Simulation summary

Al<sub>0.7</sub>Sc<sub>0.3</sub>O<sub>1.5</sub> gate dielectric on 4H-SiC by dielectric-dependent PBE0 (remark: a learned potential made the glass) → calculated E<sub>g</sub> (insulator) 6.777 eV
Ta<sub>0.5</sub>Tb<sub>0.5</sub>O<sub>1.71</sub>N<sub>0.19</sub> gate dielectric on 4H-SiC by dielectric-dependent PBE0 (remark: a learned potential made the glass; 4f levels left out) → calculated E<sub>g</sub> (insulator) 5.19 eV